Computed values

1. intermetallic Hf2RuAu2 (I4/mmm): r²SCAN volume of the unit cell 178.9 Å³, number of formula units Z 2
2. palladium copper selenide (Pd12Cu6Se) (R-3): r²SCAN cell volume (hexagonal axes) 802.0 Å³, number of atoms in the cell 57
3. scandium indium nitride (ScInN2) (R-3m): r²SCAN volume of the conventional unit cell (hexagonal axes, 12 atoms) 144.9 Å³
4. titanium bismuth iron oxide (TiBiFe2O6) (R3): GGA-PBEsol conventional cell volume (hexagonal axes) 338.0 Å³, number of atoms in the cell 30
5. Sc6Cu2Zn (Immm): r²SCAN volume of the conventional unit cell (Z = 4) 728.3 Å³
6. beta′-AgZn (Pm-3m): PET-OMat-S (machine-learned potential) unit cell volume (2 atoms) 32.29 Å³, volume per atom 16.15 Å³
7. copper gallium aluminum selenide (Cu2GaAlSe4) (I-42m): B1WC unit cell volume 339.6 Å³, number of formula units Z 2
8. C16H12O5S (P-1): r²SCAN+rVV10 cell volume V 658.9 Å³, number of formula units Z 2